When Ti$_{2}$Ta$_{5}$ (space group R$\bar{3}$m, rhombohedral) (-1% strain applied along the [11$\bar{2}$0] axis) is calculated with PBEsol+DMFT, the maximum dynamically screened moment of a d shell in the paramagnetic state is 0.267 μB, the largest instantaneous d-shell magnetic moment is 1.627 μB and the m*/m$_{band}$ is 1.095. When CrCo2 (space group Cmcm) (-1% biaxial strain in the (001) plane) is calculated with MEAM (force field), the strain energy is 1.723 meV per atom and the average in-plane stress (σ$_{xx}$ + σ$_{yy}$)/2 (tensile > 0) is -2.482 GPa. When beta-Ca$_{3}$Al$_{2}$N$_{4}$ is calculated with Boltzmann equation in r2SCAN, the fractional contribution of intermode tunnelling to κ$_{ph}$ at T = 300 K from the phonon Boltzmann equation in r2SCAN is 9.89 %, the κ$_{L}$ anisotropy (max/min) at 300 K from the r²SCAN phonon BTE is 1.29, the smallest eigenvalue of the κ$_{L}$ tensor at 300 K (r2SCAN-BTE) is 5.20 W/m-K, the mean fractional phonon linewidth at T = 300 K from r²SCAN Boltzmann transport calculations is 1.77 %, the lattice thermal conductivity (κ$_{xx}$ + κ$_{yy}$ + κ$_{zz}$)/3 at 300 K (r2SCAN, BTE) is 5.80 W/m-K and the isotropically averaged lattice contribution to the thermal conductivity for a crystallite size of 20 nm at 300 K (DFT, r2SCAN) is 2.8 W/m-K. We ran r2SCAN+U on Mg$_{2}$TaWO$_{6}$ (space group R3, rhombohedral) and found that its EFG V$_{zz}$ (Ta) is 2.15 ×10²¹ V/m², its asymmetry parameter η of the Ta EFG tensor is 0.00, its Ta quadrupolar coupling constant C$_{Q}$ (absolute value) is 165 MHz, its highest ν$_{NQR}$(Ta) is 35.3 MHz, its EFG V$_{zz}$ (W) is 1.93 ×10²¹ V/m² and its asymmetry parameter η of the W EFG tensor is 0.00. We ran r2SCAN meta-GGA on the TiWN$_{2}$ (001) surface (space group P4/mmm, tetragonal) (remark: perhaps lowered by a distortion) and found that its specific surface energy is 1.1 J/m2. When CuRhGeS$_{4}$ (space group Imma, orthorhombic) is calculated with r2SCAN meta-GGA, the avg. Bader vol. (Cu) is 14.0 Å3, the avg. Bader vol. (Rh) is 13.8 Å3, the avg. Bader vol. (Ge) is 10.9 Å3 and the avg. Bader vol. (S) is 20.5 Å3. When CaNb$_{2}$O$_{6}$ (space group C2/m, monoclinic) is calculated with HSE06 hybrid DFT, the calculated band gap is 5.3 eV. We ran r2SCAN meta-GGA on Zr$_{4}$AuC$_{2}$As (space group P$\bar{6}$m2, hexagonal) and found that its C$_{abs}$/V of a small sphere in water (400–700 nm) is 14 μm²/μm³ and its C$_{abs}$/V of a small sphere in water (700–1350 nm) is 7.4 μm²/μm³. We ran r2SCAN+SOC on TiW (space group Cmm2, orthorhombic) and found that its calculated band gap is 0.0 eV. We ran r2SCAN meta-GGA on CaMgZn (space group I4mm, tetragonal) and found that its cell volume per atom is 24 Å^3/atom. When SrCa3Ag6Al2 (space group R3m) is calculated with r2SCAN meta-GGA, the cell volume per atom is 22 Å^3/atom. When electron transport in C$_{6}$H$_{15}$NO$_{8}$ (space group P2$_{1}$, monoclinic) is calculated with HSE06 + SOC (remark: The electrons are so heavy that they may hop rather than move in bands, which the calculation assumes), the Seebeck coefficient at 600 K and a carrier concentration of 1e+18 cm⁻³ is -750 uV/K, the Seebeck coefficient at 600 K and a carrier concentration of 1e+19 cm⁻³ is -551 uV/K, the Seebeck coefficient at 600 K and a carrier concentration of 1e+20 cm⁻³ is -352 uV/K and the Seebeck coefficient at 600 K and a carrier concentration of 1e+21 cm⁻³ is -148 uV/K. We ran HSE06 hybrid DFT on C21H40N8O11 (space group P1) and found that its calculated band gap is 5.9 eV. We ran r2SCAN+rVV10 on Hg3PaTe2Cl6 (space group P21/c) and found that its total magnetic moment per atom is 0.1 Bohr magnetons per atom. We ran r2SCAN+rVV10 with HSE06 band edges on interstitial H in CaLaAgTe3 (space group P21/m) (in the growth that favours it most) (remark: further charges may be stable) and found that its formation energy for E$_{F}$ in the middle of the band gap is 1.75 eV. We ran r2SCAN meta-GGA on Rb4Ge3B6O17 (space group Cc) and found that its Rb 4p PDOS per atom integrated over occupied states is 6.0, its centroid of the occupied Rb 4p PDOS (E$_{VBM}$ = 0) is -8.85 eV, its Ge 4s PDOS per atom integrated over occupied states is 0.6, its centroid of the occupied Ge 4s PDOS (E$_{VBM}$ = 0) is -7.88 eV, its Ge 4p PDOS per atom integrated over occupied states is 1.0 and its centroid of the occupied Ge 4p PDOS (E$_{VBM}$ = 0) is -4.60 eV.